Within MACE-MPA-0 (machine-learned potential), NbAg<sub>3</sub> [Fm-3m] is found to have a volume of the conventional unit cell (Z = 4) of 292.1 Å³ and a volume per atom of 18.26 Å³.

Within DFT (r2SCAN), Mg<sub>6</sub>Cu<sub>2</sub>Al [Immm] is found to have a unit cell volume of 685.1 Å³, a number of formula units Z of 4 and a volume per atom of 19.03 Å³.

Ca<sub>2</sub>PBr [P-6m2] was studied in DFT (r2SCAN), where its unit cell volume equals 127.0 Å³ and its number of formula units Z equals 1.

Fe<sub>3</sub>SiTe<sub>2</sub> [P6<sub>3</sub>/mmc] was studied in r2SCAN+rVV10, where its unit-cell volume (Z = 2) equals 226.0 Å³ and its volume per atom equals 18.83 Å³.

Sc<sub>2</sub>Ni<sub>2</sub>Sn [P4/mbm] was studied in BEEF-vdW, where its conventional cell volume (Z = 2) equals 173.3 Å³.

B2 PdMn [Pm-3m] was studied in DFT (PBEsol) (remark: not the ground state), where its unit-cell volume (2 atoms) equals 28.96 Å³ and its volume per atom equals 14.48 Å³.

tetragonal Ir2ZnB2 [I4/mmm, No. 139] was studied in DFT (r2SCAN), where its cell volume (10 atoms) equals 110.8 Å³.

Ga2Al2NP3 [P3m1] was studied in GFN1-xTB (tight binding), where its unit cell volume equals 157.9 Å³ and its number of atoms in the cell equals 8.

Si<sub>5</sub>Se<sub>5</sub>S [Cm] was studied in SOGGA, where its unit cell volume equals 419.6 Å³ and its number of formula units Z equals 2.

Ag<sub>2</sub>AlO(BO<sub>3</sub>) [P2<sub>1</sub>/c] was studied in DFT (r2SCAN), where its volume of the conventional unit cell (32 atoms) equals 412.5 Å³.

Pd(IO<sub>3</sub>)<sub>2</sub> [Pbca] was studied in rev-vdW-DF2, where its cell volume (Z = 4) equals 524.9 Å³ and its volume per atom equals 14.58 Å³.

Ba<sub>2</sub>SH<sub>2</sub> [I4/mmm] was studied in PET-MAD-S 1.6 (machine-learned potential), where its unit cell volume (Z = 2) equals 227.8 Å³.

Within DFT (r2SCAN), Th<sub>2</sub>Cu<sub>7</sub>Ga<sub>3</sub> [P2/m] is found to have a volume of the unit cell (12 atoms) of 191.5 Å³.

Within DFT (PBEsol), AlGaAs<sub>2</sub> [Pmn2<sub>1</sub>] is found to have a volume of the conventional unit cell of 183.9 Å³ and a number of formula units Z of 2.

Mo<sub>3</sub>N<sub>4</sub> [Pmma] was studied in DFT (r2SCAN), where its unit-cell volume (28 atoms) equals 305.2 Å³.

Within SCAN+rVV10, Cu<sub>2</sub>Al<sub>3</sub> [I4/mmm] is found to have a conventional cell volume of 135.7 Å³ and a number of formula units Z of 2.

AlSb [Cmcm] was studied in PBE+D3(BJ), where its cell volume equals 181.4 Å³, its number of formula units Z equals 4 and its volume per atom equals 22.68 Å³.

Within DFT (r2SCAN), ordered CaAuAs<sub>0.75</sub>P<sub>0.25</sub> [Cm] (remark: doubtful) is found to have a volume of the unit cell of 527.8 Å³ and a number of atoms in the cell of 24.

Bi3Ir3O11 [Pn-3] was studied in DFT (r2SCAN), where its unit-cell volume equals 831.0 Å³ and its number of formula units Z equals 4.

Within SevenNet-0 (machine-learned potential), Hg6S5Se [P3m1] is found to have a conventional cell volume of 332.9 Å³ and a number of formula units Z of 1.

Al<sub>2</sub>BN<sub>3</sub> [Cmc2<sub>1</sub>] was studied in DFT (PBE), where its unit cell volume equals 213.1 Å³, its number of atoms in the cell equals 24 and its volume per atom equals 8.877 Å³.

Ba<sub>2</sub>Cd<sub>2</sub>As<sub>2</sub>O [I4/mmm] was studied in DFT (r2SCAN), where its conventional cell volume equals 361.5 Å³, its number of atoms in the cell equals 14 and its volume per atom equals 25.82 Å³.

Within r2SCANh, CsPbI<sub>2</sub>Br [Pnma] is found to have a unit cell volume of 918.2 Å³ and a number of formula units Z of 4.

Ta<sub>2</sub>Cr<sub>3</sub>NbC<sub>6</sub> [Pmmm] was studied in DFT (PBEsol), where its volume of the unit cell equals 120.3 Å³ and its number of formula units Z equals 1.

CaAg<sub>2</sub>HfF<sub>8</sub> [Pmmm] was studied in DFT (r2SCAN), where its volume of the unit cell equals 165.8 Å³ and its number of formula units Z equals 1.

zinc-blende PbSe was studied in GFN1-xTB (tight binding), where its volume of the conventional unit cell (Z = 4) equals 293.6 Å³ and its volume per atom equals 36.70 Å³.

Within DFT (r2SCAN), Sc<sub>6</sub>AsP<sub>5</sub> [C2/m] is found to have a unit cell volume (24 atoms) of 457.7 Å³ and a volume per atom of 19.07 Å³.

Within DFT (r2SCAN), Mg4TiSiO8 [P3m1] is found to have a volume of the unit cell (14 atoms) of 151.6 Å³ and a volume per atom of 10.83 Å³.

SbNO [Cc] was studied in DFT (r2SCAN), where its cell volume V (12 atoms) equals 241.4 Å³.

Tl<sub>2</sub>Ba<sub>2</sub>S<sub>3</sub> [I2<sub>1</sub>3] was studied in DFT (r2SCAN), where its unit cell volume (28 atoms) equals 878.4 Å³.

Within DFT (PBEsol), Ni2In2SnSb [P-4m2] is found to have a conventional cell volume (6 atoms) of 117.8 Å³.

Within r2SCAN+D4, CuAlTe<sub>2</sub> [P-42m] is found to have a conventional cell volume (Z = 2) of 213.0 Å³.